DFT results

r²SCAN, against HSE06's band edges gives a Fe$_{\mathrm{Hf}}$ center in MgHfN$_2$ (I4$_1$/amd) a defect donor level below the conduction band edge of 1.27 eV, an acceptor level above the VBM of 0.86 eV and an ionisation energy of the defect's deepest level with respect to the closer band edge of 0.86 eV.
r²SCAN, against HSE06's band edges gives interstitial Ni in InAlP2 (P-4m2) a defect donor level below the conduction band edge of 1.56 eV and an ionisation energy of the defect's deepest level with respect to the closer band edge of 0.71 eV.
r²SCAN, against HSE06's band edges gives a Rh$_{\mathrm{Hf}}$ center in hafnium carbodiimide (Pbcn) a defect donor level below the conduction band edge of 3.37 eV, an acceptor level above the VBM of 1.07 eV, an ionisation energy of the defect's deepest level with respect to the closer band edge of 1.07 eV, a defect emission peak energy of 2.34 eV and a classical capture barrier of 3.11 eV.
r²SCAN, against HSE06's band edges predicts that a H$_{\mathrm{i}}$ center in Be$_3$Po$_2$Te (Cmc2$_1$) has a defect donor level below the conduction band edge of 2.19 eV, an acceptor level above the VBM of 0.37 eV, an ionisation energy of the defect's deepest level with respect to the closer band edge of 0.37 eV and a formation energy of interstitial H⁺ with the Fermi level at the valence band maximum of 1.69 eV.